[HSE06] amorphous ZrO2, O vacancy (remark: this method missed its lab check; a learned potential made the glass; only 3 of 12 sites gave a value): site-to-site standard deviation of the vertical transition level (+2 → +1) relative to the valence band maximum = 0.10 eV
[HSE06] a-Si2N2O, Si-site Te (remark: this method missed its lab check in oxides; a learned potential made the glass; often inside a band): site-to-site standard deviation of the vertical transition level (0 → -1) relative to the valence band maximum = 0.90 eV
[HSE06] a-La2O3, La-site Ir (remark: this method missed its lab check; a learned potential made the glass): site-to-site standard deviation of the vertical transition level (-2 → -1) relative to the valence band maximum = 0.42 eV
[HSE06] a-Si4N2O5, Si-site Hf (remark: this method missed its lab check in oxides; a learned potential made the glass; HSE06 spreads holes too much in silica): site-to-site standard deviation of the vertical transition level (-1 → 0) relative to the valence band maximum = 1.31 eV
[HSE06] a-HfO2, Hf-site Tl (remark: this method missed its lab check; a learned potential made the glass; only 3 of 6 sites gave a value): site-to-site standard deviation of the vertical transition level (0 → -1) relative to the valence band maximum = 0.24 eV
[HSE06] amorphous HfAl2O5, interstitial Ag (remark: this method missed its lab check; a learned potential made the glass): site-to-site standard deviation of the vertical transition level (+3 → +2) relative to the valence band maximum = 0.35 eV, site-to-site standard deviation of the vertical transition level (+2 → +1) relative to the valence band maximum = 0.40 eV, site-to-site standard deviation of the vertical transition level (0 → +1) relative to the valence band maximum = 0.35 eV, site-to-site standard deviation of the vertical transition level (0 → -1) relative to the valence band maximum = 0.33 eV, site-to-site standard deviation of the vertical transition level (-1 → 0) relative to the valence band maximum = 0.24 eV
[HSE06] a-Ga2O3, Ga-site S (remark: this method missed its lab check; a learned potential made the glass; only 2 of 6 sites gave a value): site-to-site standard deviation of the vertical transition level (+1 → +2) relative to the valence band maximum = 0.34 eV
[HSE06] a-Al2SiO5, O-site N (remark: this method missed its lab check; a learned potential made the glass; HSE06 spreads holes too much in silica; only 2 of 6 sites gave a value): site-to-site standard deviation of the vertical transition level (+1 → 0) relative to the valence band maximum = 0.15 eV
[HSE06] amorphous Si3N4, Cr on Si's site (remark: this method missed its lab check in oxides; a learned potential made the glass; often inside a band): site-to-site standard deviation of the vertical transition level (-1 → -2) relative to the valence band maximum = 0.28 eV
[HSE06] a-WO3, Ti in an interstitial position (remark: this method missed its lab check; a learned potential made the glass): site-to-site standard deviation of the vertical transition level (+3 → +4) relative to the valence band maximum = 0.41 eV
[HSE06] a-AlN, N-site C (remark: this method missed its lab check in oxides; a learned potential made the glass): site-to-site standard deviation of the vertical transition level (+2 → +1) relative to the valence band maximum = 0.45 eV, site-to-site standard deviation of the vertical transition level (0 → -1) relative to the valence band maximum = 0.63 eV, site-to-site standard deviation of the vertical transition level (-1 → 0) relative to the valence band maximum = 0.21 eV
[HSE06] amorphous Ta2O5, interstitial F (remark: this method missed its lab check; a learned potential made the glass): site-to-site standard deviation of the vertical transition level (0 → -1) relative to the valence band maximum = 0.16 eV